Simulation summary

InGeSe₃ (P-31m) | rev-vdW-DF2 | net magnetic moment: 0.00 μB/atom
ScCo2IrB (P4/mmm) | DFT-r2SCAN | net magnetic moment: 0.00 μB/atom
SrZnS₂ (Cmc2₁) | DFT-r2SCAN | net magnetic moment: 0.00 μB/atom
MgCd₃Se₄ (I-42m) | DFT-HSE06 | net magnetic moment: 0.00 μB/atom
CoFe2F8 (C2/m) | r²SCAN+U | net magnetic moment: 0.00 μB/atom
Y4GeSe3 (I4/mmm) | DFT-r2SCAN | net magnetic moment: 0.00 μB/atom
Mg₂NiGaO₆ (R3), (0001) in-plane biaxial strain of -0.5% | DFT-r2SCAN | net magnetic moment: 0.10 μB/atom
Ca₆Co(CN₂)₂N₃ (P2₁2₁2) | DFT-r2SCAN | net magnetic moment: 0.00 μB/atom
Ag₃PSe₄ (Pmn2₁) | DFT-r2SCAN | net magnetic moment: 0.00 μB/atom
Fe₄Ru₈Ga₃Ge (R-3m) | DFT-r2SCAN | net magnetic moment: 0.00 μB/atom
Nb3Ni2Si (Fd-3m) | DFT-PBEsol | net magnetic moment: 0.00 μB/atom
Zr6PdZn5 (Immm) | DFT-r2SCAN | net magnetic moment: 0.00 μB/atom
RaCrN₂ (Cmce) | DFT-r2SCAN | net magnetic moment: 0.00 μB/atom
CdZnTe₂ (I-42d) | r²SCAN+rVV10 | net magnetic moment: 0.00 μB/atom
Mg3N2 (Ia-3) | HSE06+D3 | net magnetic moment: 0.00 μB/atom
Mn2PtPdNi2 (P4/mmm), at 2 GPa | vdW-DF-cx | net magnetic moment: 1.48 μB/atom
L12 PtCo₃, (110) in-plane biaxial strain of -0.8% | r²SCAN+SOC | net magnetic moment: 1.55 μB/atom
Pt₂GaB₂ (R-3) | DFT-r2SCAN | net magnetic moment: 0.00 μB/atom
CoGaV₃Se₈ (R3m) | DFT-r2SCAN | net magnetic moment: 0.00 μB/atom
Pt₃Sc₄GeO₁₄ (R-3m) | DFT-r2SCAN | net magnetic moment: 0.00 μB/atom
Rb₃Ba₂NpTe₆ (C2/m) | r²SCAN+rVV10 | net magnetic moment: 0.00 μB/atom
Zn2SiS4 (I-4) | r²SCAN+rVV10 | net magnetic moment: 0.00 μB/atom
MgGaF5 (C2221) | r²SCAN+rVV10 | net magnetic moment: 0.00 μB/atom
NbVSb₄ (Cm) | DFT-r2SCAN | net magnetic moment: 0.00 μB/atom